Simulation summary

1. Cd2SeS (space group P3m1): hybrid DFT (HSE06) bulk modulus in HSE06 54 GPa, shear modulus in HSE06 17 GPa, Young's modulus in HSE06 47 GPa